First-principles data

When In3TiSn2O6 (C2/m) (C2/m order with 67% unlike pairs) is calculated with BEEF-vdW, the total magnetic moment per atom is 0.08 μ_B/atom. We ran r2SCAN on trigonal Li2YFe3Te6 (No. 162) and found that its total magnetic moment per atom is 0.00 μ_B/atom. We ran r2SCAN on triclinic PdRuF5 (No. 2) and found that its total magnetic moment per atom is 0.43 μ_B/atom. When tetragonal Ta3Se2 (No. 139) is calculated with vdW-DF3-opt2, the total magnetic moment per atom is 0.00 μ_B/atom. When hexagonal ScCuGe (No. 189) is calculated with HSE06, the total magnetic moment per atom is 0.00 μ_B/atom. When monoclinic K4TaNb3O8F8 (No. 13) is calculated with r2SCANh, the total magnetic moment per atom is 0.00 μ_B/atom. When monoclinic NiAu2 (No. 12) (8 GPa) is calculated with r2SCAN, the total magnetic moment per atom is 0.19 μ_B/atom. When hexagonal Pd3AgSn4 (No. 194) is calculated with r2SCAN, the total magnetic moment per atom is 0.00 μ_B/atom.